Simulation summary

| Formula | Symmetry | Case | Method | Remark | Result |
|---|---|---|---|---|---|
| cubic Ta2WAl | Fm-3m | - | rev-vdW-DF2 | - | calculated bandgap energy 0.00 eV |
| orthorhombic Cu3MnTe2S2 | Cmm2 | - | HSE06 | - | calculated bandgap energy 0.00 eV |
| ThSiSe | I4/mmm | holes | r2SCAN+SOC | The undoped crystal's own electrons and holes change the coefficient by 10 μV/K or more up to 10²⁰ per cm³ at 300 K, up to 10²¹ at 600 K and up to 10²¹ at 900 K, and the second set's often at heavier doping and lower temperature too. Those values hang on the overlap, and on giving electrons and holes the same relaxation time. r2SCAN can close a real gap. HSE06 gives these bands no gap | absolute Seebeck coefficient S(T = 900 K) at doping level N = 1e+18 cm⁻³ 24 uV/K; absolute Seebeck coefficient S(T = 900 K) at doping level N = 1e+19 cm⁻³ 24 uV/K; absolute Seebeck coefficient S(T = 900 K) at doping level N = 1e+21 cm⁻³ 46 uV/K |
| ZrTi5Ir6 | Immm | 193Ir Mössbauer spectrum | r2SCAN | - | mean isomer shift δ with respect to metallic iridium 1.23 mm/s |
| CaCuCmO3Cl | P4/nmm | - | r2SCAN+U | - | magnitude of the spin contribution to the copper magnetic moment in the presence of SOC 0.57 μ_B; Cm-site μ_spin magnitude (incl. SO coupling) 6.15 μ_B |
| tetragonal Cu2InBSe4 | I-4 | - | HSE06 | - | calculated bandgap energy 1.72 eV |
| Magnéli phase V6O11 | - | - | r2SCAN+U shifted to the HSE06 gap | - | calculated energy difference ΔE (absorption onset minus band gap) 0.07 eV; threshold energy for direct absorption of 10 per micrometer 1.70 eV; direct contribution to the absorption coefficient at 589 nm 27 per μm; limiting efficiency of a 0.5-micrometre-thick solar cell based on the direct absorption spectrum 29.5 % |
| HfTeSe | P21/m | - | r2SCAN+rVV10 | - | Vzz(Se) 1.05 ×10²¹ V/m²; Se quadrupolar asymmetry parameter ηQ 0.23 |
| orthorhombic Co3Be2B | Cmcm | - | r2SCAN | - | shear modulus of elasticity 116 GPa; modulus of elasticity in tension 293 GPa |
| tetragonal HoRh2B2C | I4/mmm | - | r2SCAN | - | Bader partial charge averaged over Ho sites 1.85 e; Bader partial charge averaged over Rh sites -0.50 e; Bader partial charge averaged over B sites 0.78 e; Bader partial charge averaged over C sites -2.42 e |
| orthorhombic AgTe | Pbca | - | r2SCAN+rVV10 | - | shear modulus of elasticity 13 GPa; modulus of elasticity in tension 36 GPa |
| monoclinic Rb2C6O4Br2·2H2O | P21/c | - | r2SCAN+rVV10 | - | bulk modulus K 22 GPa |